Simulation summary

Formula, Space group, Functional, Electron band mass [m_0]
KZnScF6, Imma, r2SCAN, 0.63